Computed values

When orthorhombic NaCuO2 (Pnma) (temperature: 300) is calculated with HSE06 hybrid DFT, the lattice thermal conductivity along the c axis at room temperature (BTE, HSE06) is 2.64 W/(m K).
When orthorhombic Ba2CdSe3 (Pnma) (temperature: 300) is calculated with HSE06 hybrid DFT, the lattice thermal conductivity along the c axis at room temperature (BTE, HSE06) is 0.71 W/(m K).
When tetragonal Mg4Zn5V6O24 (I-4) (temperature: 300) is calculated with HSE06 hybrid DFT, the lattice thermal conductivity along the c axis at room temperature (BTE, HSE06) is 0.86 W/(m K).
When tetragonal LiIn2PTe2 (I-4m2) (temperature: 300) is calculated with HSE06 hybrid DFT, the lattice thermal conductivity along the c axis at room temperature (BTE, HSE06) is 3.47 W/(m K).